At the AMSET without the carriers' screening of phonons (r²SCAN's bands fitted to HSE06's, with spin-orbit coupling) level, rock-salt MgSe [Fm-3m] shows an AMSET electron drift mobility at T = 900 K of 16 cm2/V·s, a maximum n-type power factor at 900 K (AMSET) of 9.9 μW/(cm K²), an AMSET thermopower at n = 10¹⁹ cm⁻³ and T = 900 K of -375 μV K⁻¹, a maximum n-type thermoelectric figure of merit at 900 K for an assumed κL of 0.56, an AMSET-calculated n-type mobility at 900 K along the axis with the second-highest mobility of 16 cm2/V·s and an electron POP scattering rate at 900 K (undoped crystal) of 345.2 per ps.